DFT results

We ran r²SCAN on monoclinic HgIr2O6 (No. 12) and found that its hole eff. mass (10° from a) is 0.50 mₑ, its hole effective mass at 10° from the normal to the ab plane is 1.4 mₑ and its hole effective mass along b is 2.3 mₑ.
We ran HSE06 on NiCo(PO4)2 (P21/m) and found that its maximum absolute local magnetic moment on Co (atomic-sphere integration) is 3.11 μB and its maximum absolute local magnetic moment on Ni (atomic-sphere integration) is 1.07 μB.
We ran r²SCAN on trigonal Rh3Zn2Ge (No. 164) (remark: metallic, and in good metals electrons carry most of the heat) and found that its B/G ratio is 2.39, its longitudinal elastic wave velocity (v_l) is 5.52 km s⁻¹, its transverse sound velocity is 2.86 km s⁻¹, its average speed of sound is 3.20 km s⁻¹, its T_D is 402 K and its minimum lattice thermal conductivity κ_min is 1.1 W/m·K.
When trigonal Hf2Pt2Se7Te (No. 156) (at 2 GPa) is calculated with r2SCAN+rVV10, the ΔV/V is -5.835 %.
We ran HSE06 on MgV2O6 (C2/m) (+1.6% biaxial strain in the (001) plane) (remark: doubtful: this method may have relaxed the cell to another structure than the given one) and found that its theoretical lowest direct band-gap energy E_dir is 4.320 eV.
We ran MACE-MPA-0 (machine-learned potential) on monoclinic Hg3ZnSeTe3 (No. 6) (remark: without LO-TO splitting) and found that its highest Γ-point phonon frequency is 158 cm^-1.
We ran r²SCAN on rhombohedral Hf2Ni2Be15 (No. 166) and found that its volume per atom is 9.5 Å³ per atom.
When In substituting for Zn (site 2 of 2) in MgHgZn2Te4 (R3m) (1 in 8) is calculated with HSE06 (remark: doubtful: it includes the strain energy of another functional's geometry), the substitution energy E_sub is 1.28 eV.
When N substituting for O in non-crystalline O60Sn20Zn20 (mean over sites, Fermi level at the valence band's top, against N2 molecules and O2 molecules) is calculated with r²SCAN (remark: the same calculation in HSE06 failed its lab check; a learned potential made the glass), the formation energy for q = +1 is 3.90 eV, the formation energy for q = 0 is 4.40 eV and the formation energy for q = -1 is 5.32 eV.
We ran r2SCAN + SOC on orthorhombic CrCoAs2 (No. 31) and found that its orbital contribution to the Co magnetic moment with spins oriented along the c axis is 0.031 μB.
When the cubic ZnS(110)/Bi2Se3O10(100) interface is calculated with r2SCAN+rVV10 with HSE06 band edges, the ΔE_v (ZnS relative to Bi2Se3O10) is 2.02 eV.
We ran r2SCAN with HSE06 band edges on N substituting for Si in orthorhombic SiB3 (triboron silicide) (No. 74) (site 8i at 0.23 0.25 0.56, in the growth that favours it most) (remark: further charges may be stable) and found that its defect formation energy E^f for a mid-gap Fermi level is 3.47 eV.